Simulation summary

Q: What does r²SCAN+rVV10 give for Y₄GeTe₂S (P2/m, no. 10)?
A: The bandgap calculated with spin–orbit coupling (SOC) is 0.00 eV.

Q: What does HSE06 give for La₂AuO₄ (Cmce, no. 64)?
A: The bandgap calculated with spin–orbit coupling (SOC) is 0.00 eV.